CeMnO(AsO4) (space group C2/c, monoclinic) by r²SCAN+U => electron effective mass m* 0.56 m_0